| Compound | Space group | System | Method | Result | experiment |
|---|---|---|---|---|---|
| Tl2TeF | C2/m | - | r²SCAN with spin–orbit coupling | valence spin splitting 0.00 meV; valence spin splitting coefficient α 0.00 eV Å; conduction spin splitting 0.00 meV; conduction spin splitting coefficient α 0.00 eV Å | - |
| rock-salt TiN | Fm-3m | - | LDA | isotropic shear modulus 214 GPa; isotropic Young's modulus 525 GPa; isotropic Poisson's ratio 0.228; elastic constant C11 696 GPa; elastic constant C12 135 GPa; elastic constant C13 135 GPa | shear modulus 210 GPa (polycrystal, 298 K), Young's modulus 345 GPa, Poisson's ratio 0.19 (cubic), C11 625 GPa (cubic), C12 171 GPa (cubic) |
| CoPd2Pt2 | I4/mmm | (101) surface, terminated by Co over Pd | r2SCAN | work function 4.62 eV | - |
| FeVO4 | Cmcm | (011) surface | r2SCAN | surface energy 0.52 J/m² | - |
| gamma-MgH2 | Pbcn | - | r2SCAN | electronic permittivity by r2SCAN 3.71 | - |
| Bi2O2Te | I4/mmm | Bi 4f core level, reference: bismuth, in space group 166 | r2SCAN | binding energy from the valence band top 158.46 eV; binding energy shift 1.46 eV; initial state part of the shift 0.89 eV; screening part of the shift 0.57 eV | - |
| 1T-PdSe2 | P-3m1 | - | optPBE-vdW | formation energy -0.27 eV per atom | - |
| MnCoIr6 | P4/mmm | - | r²SCAN with spin–orbit coupling | orbital moments (spins along c, Mn) 0.092 μB; orbital moments (spins along a, Mn) 0.078 μB | - |
| CrCm2O6 | C2/c | - | r²SCAN shifted to the HSE06 gap | theoretical onset above band gap 0.07 eV; onset of direct absorption at 10 per μm 2.82 eV; direct absorption at 589 nm 0.00 per μm; efficiency of an ideal solar cell 0.5 μm thick by direct absorption 9.6 % | - |
| Ge3(PO4)F3 | P1 | - | r2SCAN | shear modulus 9.4 GPa; Young's modulus 22.7 GPa; Poisson ratio 0.21; density 3.41 g/cm³; hydrostatic bulk modulus 10.9 GPa; universal anisotropy index 3.4 | - |
| cubic TiO | - | (211) surface | r2SCAN | surface energy 0.89 J/m² | - |
| orthorhombic AlInN2(010) [wurtzite (10-10)]/rhombohedral Ga2O3(01-12) heterostructure | - | - | r²SCAN+rVV10 with HSE06 band edges | valence offset (film less substrate) 1.74 eV; conduction offset (film less substrate) -0.38 eV | - |
| ScCoBi | F-43m | - | r2SCAN | volume 20.3 Å³ per atom | - |
| BaScTe2F | P4/mmm | - | r²SCAN+rVV10 | volume 28.0 Å³ per atom | - |
| SrSi on Ge(111) | - | - | r²SCAN with HSE06 band edges | electron barrier 0.51 eV; hole barrier 0.14 eV | - |
| Co5Pt | Cm | - | r2SCAN | magnetic moment 1.60 μB per atom | - |